* BiNb4Se8 (Imm2): DFT (r2SCAN) mean energy of the filled selenium 4p states measured from the Fermi level -3.46 eV
* Mg5InBi4 (C2/m): r2SCAN+rVV10 mean energy of the filled bismuth 6p states measured from the Fermi level -2.57 eV
* Cs2CrPu2Se6 (C2/m): r2SCAN+rVV10 mean energy of the filled plutonium 5f states measured from the Fermi level -1.31 eV, electron occupation of the 4p subshell per selenium atom 4.6, mean energy of the filled selenium 4p states measured from the Fermi level -2.47 eV
* palladium aluminum telluride PdAlTe₄ (C2/m, No. 12): r2SCAN+rVV10 mean energy of the filled tellurium 5p states measured from the Fermi level -2.93 eV
* Y₆SbTe₃S₂ (C2/m, No. 12): r2SCAN+rVV10 mean energy of the filled tellurium 5s states measured from the Fermi level -12.53 eV, electron occupation of the 5p subshell per tellurium atom 4.6, mean energy of the filled tellurium 5p states measured from the Fermi level -4.14 eV, electron occupation of the 3p subshell per sulfur atom 4.6, mean energy of the filled sulfur 3p states measured from the Fermi level -5.56 eV
* Rb2MgGaSb2 (Ibam): r2SCAN+rVV10 mean energy of the filled antimony 5s states measured from the Fermi level -9.41 eV, electron occupation of the 5p subshell per antimony atom 4.3, mean energy of the filled antimony 5p states measured from the Fermi level -2.54 eV
* Y₆GeBi₂Te₃ (C2/m, No. 12): r2SCAN+rVV10 mean energy of the filled tellurium 5p states measured from the Fermi level -4.25 eV
* HfTiCAs (P-3m1, No. 164): DFT (r2SCAN) mean energy of the filled arsenic 4s states measured from the Fermi level -11.20 eV, electron occupation of the 4p subshell per arsenic atom 3.7, mean energy of the filled arsenic 4p states measured from the Fermi level -3.22 eV
* KGdAuSe3 (Cmcm): r2SCAN+rVV10 mean energy of the filled gold 5d states measured from the Fermi level -3.95 eV, electron occupation of the 4p subshell per selenium atom 4.7, mean energy of the filled selenium 4p states measured from the Fermi level -2.05 eV
* tin vanadium sulfide SnVS₂ (R-3m, No. 166): DFT (r2SCAN) mean energy of the filled sulfur 3p states measured from the Fermi level -3.60 eV
* CdGeBi2 (I-42d): r2SCAN+rVV10 mean energy of the filled bismuth 6s states measured from the Fermi level -11.13 eV, electron occupation of the 6p subshell per bismuth atom 3.6, mean energy of the filled bismuth 6p states measured from the Fermi level -2.55 eV
* Ag5Sn2Se7 (C2): r2SCAN+rVV10 mean energy of the filled selenium 4p states measured from the Fermi level -2.85 eV